Computed values

Ag2HgGeS4 [I-4] by optB88-vdW → unit cell volume (16 atoms) 380.7 Å³, volume per atom 23.80 Å³
RbNiGeO4 [P21/m] by r²SCAN → unit cell volume 190.8 Å³, number of atoms in the cell 14, volume per atom 13.63 Å³
TlMo4O6 [P4/mbm] by r²SCAN → unit cell volume 273.7 Å³, number of atoms in the cell 22
KNi2Se3 [R-3m] by r²SCAN → unit cell volume (hexagonal axes, Z = 6) 826.2 Å³
intermetallic VWRh4 [P2/m] by PET-MAD-S 1.6 (machine-learned potential) → unit cell volume (6 atoms) 84.17 Å³
Ca2SnI3 [P-3m1] by r2SCAN+rVV10 → cell volume V 454.7 Å³, number of atoms in the cell 12
CaMnFeGe2 [I-4m2] by r²SCAN → cell volume V 179.8 Å³, number of atoms in the cell 10, volume per atom 17.98 Å³
Sr2YN2 (strontium yttrium nitride) [R-3m] by PBEsol → unit cell volume (hexagonal axes, Z = 3) 326.6 Å³
InGaAl2Sb3As [Cm] by MACE-MPA-0 (machine-learned potential) → unit cell volume 380.2 Å³, number of formula units Z 2
YP [Cmcm] by HSE06 → cell volume 177.4 Å³, number of atoms in the cell 8
V2O3 (vanadium oxide) [C2/m] by r²SCAN → volume of the conventional unit cell 190.1 Å³, number of formula units Z 4
CoNbO3 (cobalt niobium oxide) [R-3] by HSE06 → conventional cell volume (hexagonal axes) 333.0 Å³, number of formula units Z 6, volume per atom 11.10 Å³
Rb2PdCl3Br [Amm2] by LDA → volume of the conventional unit cell (Z = 2) 415.0 Å³
ordered Sn0.25Si0.75O2 [C2/m] by LDA → unit cell volume 208.1 Å³, number of atoms in the cell 24, volume per atom 8.672 Å³
NbMoN (niobium molybdenum nitride) [P4/nmm] by r²SCAN → volume of the conventional unit cell (6 atoms) 74.58 Å³
Y2AlInI8 (yttrium aluminum indium iodide) [P-1] by LDA → unit-cell volume 458.8 Å³, number of formula units Z 1, volume per atom 38.24 Å³